Simulation summary

DFT (r2SCAN) gives Ba2ZnSi2O7 (C2/c) (at 600 K) a 50% thermal conductivity accumulation frequency at 100 nm grain size of 55 1/cm and a 90% thermal conductivity accumulation frequency at 100 nm grain size of 301 1/cm.
DFT (PBEsol) predicts that WNi₂Fe (P4/mmm, no. 123) has a density of states within about 0.4 eV of the Fermi energy of 0.762 states/eV per atom.
r2SCAN + SOC predicts that n-type carriers in PbMgLi₂ (Fm3̄m, no. 225) (remark: The undoped crystal's own electrons and holes change the coefficient by 10 μV/K or more up to 10²¹ per cm³ at 300 K, up to 10²¹ at 600 K and up to 10²¹ at 900 K, and the second set's often at heavier doping and lower temperature too. Those values, of which some even have their sign reversed, hang on the overlap, and on giving electrons and holes the same relaxation time. r2SCAN can close a real gap. HSE06 gives these bands no gap) has a thermoelectric power at 900 K and a carrier density of 1e+18 cm⁻³ of 4 μV K⁻¹, a thermoelectric power at 900 K and a carrier density of 1e+19 cm⁻³ of 4 μV K⁻¹, a thermoelectric power at 900 K and a carrier density of 1e+20 cm⁻³ of 3 μV K⁻¹ and a thermoelectric power at 900 K and a carrier density of 1e+21 cm⁻³ of 2 μV K⁻¹.
HSE06 + SOC predicts that electrons in C8H8Cl2N4Zn (Ccce) has a thermoelectric power at room temperature and a carrier density of 1e+18 cm⁻³ of -643 μV K⁻¹, a thermoelectric power at room temperature and a carrier density of 1e+19 cm⁻³ of -445 μV K⁻¹, a thermoelectric power at room temperature and a carrier density of 1e+20 cm⁻³ of -252 μV K⁻¹ and a thermoelectric power at room temperature and a carrier density of 1e+21 cm⁻³ of -90 μV K⁻¹.
hybrid DFT (HSE06) predicts that ZnHgTe₂ (Pmc2₁, no. 26) has a calculated band gap of 1.00 eV.
DFT (r2SCAN) gives CuLaOTe(101) (P4/nmm, no. 129) (terminated by Te over CuO) a surface formation energy of 0.63 J m⁻².
r2SCAN+rVV10 gives neutral interstitial O (Oᵢ) in SnMg₄SiO₈ (C2/m, no. 12) (28-atom cell, from the pure elements) (remark: doubtful: it includes the strain energy of another functional's geometry) an energy of formation of 1.31 eV.
r2SCAN+U gives Ni₃Se₄O₁₀Cl₂ (C2/m, no. 12) an elastic constant C44 of 33.6 GPa, an elastic constant C55 of 33.3 GPa, an elastic constant C66 of 26.6 GPa, an elastic constant C15 of 6.2 GPa, an elastic constant C25 of 9.4 GPa and an elastic constant C35 of 11.7 GPa.
DFT (r2SCAN) gives BaCl₂·2H₂O (P2₁/c, no. 14) a vibrational free energy at 50 K of 159 meV atom⁻¹, a vibrational free energy at 100 K of 156 meV atom⁻¹, a vibrational free energy at 200 K of 143 meV atom⁻¹, a vibrational free energy at 298 K of 124 meV atom⁻¹, a vibrational free energy at 600 K of 34 meV atom⁻¹ and a vibrational free energy at 1000 K of -131 meV atom⁻¹.
r2SCAN+U gives Mn₃CaO₆ (P2₁/c, no. 14) a ratio of bulk modulus to shear modulus of 1.86, a compressional wave velocity of 7.10 km/s, a shear sound velocity of 3.97 km/s, a mean sound velocity v_m of 4.42 km/s, a T_D of 594 K and a theoretical minimum κ_L of 1.7 W m⁻¹ K⁻¹.
r2SCAN+rVV10 predicts that C₈H₁₆N₂O₆S (C2/c, no. 15) has a formation energy relative to the convex hull of 104 meV atom⁻¹, a cohesion energy of 4.46 eV per atom and a calculated density of 1.59 g/cm3.
r2SCAN+rVV10 with HSE06 band edges predicts that Ir(001)/MgF₂(100) has an n-type barrier height of 3.43 eV.